Calculated properties

LuZrIr$_2$ (space group Fm$\bar{3}$m, no. 225) | r2SCAN | density 14.78 g/cm³ | energy above competing phases 61 meV/atom | states at Fermi level 0.78 per eV per atom
CoCrVO$_5$ (space group C2/c, no. 15) | r2SCAN | volume 11 Å³/atom
TiMoCu$_2$ (space group P$\bar{6}$m2, no. 187) | PBEsol | volume 14 Å³/atom
CaMgSi$_2$P$_4$ (space group I$\bar{4}$, no. 82) | r2SCAN | magnetic moment 0.0 μB/atom
Li$_3$V$_3$O$_8$ (space group C2, no. 5), spin polarisation off | r2SCAN | formation energy -2.5 eV/atom
RbCeTe2 (space group R-3m) | r2SCAN | computed least direct gap 1.02 eV
lanthanum oxide hydroxide (space group P2$_1$, no. 4) | r2SCAN | density 5.37 g/cm³ | energy above competing phases -29 meV/atom | cohesive energy 5.77 eV/atom [observed: LaO(OH) (monoclinic, P21/m): density 5360 kg/m³]
MnHAsO4 (space group P21/m) | r2SCAN+U | computed least direct gap 1.18 eV